First-principles data

Calculations on gallium aluminum arsenide (Ga5Al3As8) (P3m1, #156) (P3m1 atomic arrangement with 38% mixed pairs) with DFT-PBE yield a relative energy taking the P3m1 atomic ordering with 25% unlike-species pairs as zero of 0.533 meV per atom.